Calculated properties

According to r²SCAN, lithium pertechnetate (P-1) has a net moment of 0.00 μB/formula unit.
At the RPBE level, CoCrBr4 (Cmmm) (remark: another spin order may be lower) shows a net moment of 3.75 μB/formula unit.
According to PBE, AuCo3 (Pm-3m) (remark: another spin order may be lower) has a net moment of 5.25 μB/formula unit.
At the LDA level, FeCaSi2O6 (C2/c) (remark: in its own antiferromagnetic order) shows a net moment of 0.00 μB/formula unit.